Calculated properties

| Crystal | Symmetry | Method | Result |
|---|---|---|---|
| PbSi3CGe3 | R3m | r²SCAN | volume of the unit cell (hexagonal axes) 481.3 Å³; number of formula units Z 3; volume per atom 20.05 Å³ |
| Rb2Sn2O5 | C2/m | r²SCAN+rVV10 | volume of the unit cell 331.6 Å³; number of atoms in the cell 18 |
| TaRh | Pmma | SevenNet-0 (machine-learned potential) | volume of the unit cell 192.8 Å³; number of formula units Z 6 |
| Ba3In2Zn | P4/mmm | HISS+SOC | volume of the unit cell 226.9 Å³; number of formula units Z 1 |
| Ti2VO4 | Fdd2 | GGA-PBEsol | volume of the unit cell (56 atoms) 548.3 Å³ |
| NiRhTaO6 | P42nm | r²SCAN+U | volume of the unit cell 194.2 Å³; number of formula units Z 2; volume per atom 10.79 Å³ |
| CdZnS2 | R3m | GGA-PBEsol | volume of the unit cell (hexagonal axes, 12 atoms) 263.1 Å³ |
| NaNO2 (sodium nitrite) | Imm2 | GGA-PBEsol | volume of the unit cell (8 atoms) 106.1 Å³ |
| Co15Ni2Pb | Cmcm | r²SCAN | volume of the unit cell 866.2 Å³; number of atoms in the cell 72; volume per atom 12.03 Å³ |
| Ba4In4AsP3 | Pm | PET-OMAD-S (machine-learned potential) | volume of the unit cell 357.9 Å³; number of formula units Z 1 |
| V3Se | Pm-3n | WC | volume of the unit cell (Z = 2) 104.5 Å³ |
| In2Ga3N5 | I-4m2 | r²SCAN | volume of the unit cell 258.9 Å³; number of formula units Z 2 |
| MgHf2O5 | Cmcm | r²SCAN | volume of the unit cell 422.4 Å³; number of formula units Z 4 |
| LaSiGeNbO8 | I-4m2 | r²SCAN | volume of the unit cell (24 atoms) 293.8 Å³ |
| NaZrS2 | R-3m | PET-MAD-S 1.6 (machine-learned potential) | volume of the unit cell (hexagonal axes) 237.4 Å³; number of formula units Z 3 |
| Si3C2S2 | P-4m2 | r²SCAN+rVV10 | volume of the unit cell (Z = 1) 101.5 Å³; volume per atom 14.50 Å³ |